Simulation summary

Crystal; Symmetry; Method; Result
BaAu2In2; Pnma; r²SCAN; "V_zz(Ba) 3.36 ×10²¹ V/m²; quadrupole asymmetry parameter for barium 0.61; Ba NQCC (absolute value) 19.2 MHz; highest Ba NQR frequency 10.2 MHz"
beta-Co2As2O7; C2/m; r²SCAN+U; "V_zz(Co) -8.85 ×10²¹ V/m²; quadrupole asymmetry parameter for cobalt 0.86; Co NQCC (absolute value) 89.9 MHz; highest Co NQR frequency 17.7 MHz; V_zz(As) 15.9 ×10²¹ V/m²; quadrupole asymmetry parameter for arsenic 0.02"
Sr3Ag4Sb4; Immm; r²SCAN+rVV10; "V_zz(Ag) -1.95 ×10²¹ V/m²; quadrupole asymmetry parameter for silver 0.98"
YNiZn4; Pmma; r²SCAN; "V_zz(Y) 3.58 ×10²¹ V/m²; quadrupole asymmetry parameter for yttrium 0.48; V_zz(Ni) 2.25 ×10²¹ V/m²; quadrupole asymmetry parameter for nickel 0.02; Ni NQCC (absolute value) 8.82 MHz; highest Ni NQR frequency 4.41 MHz"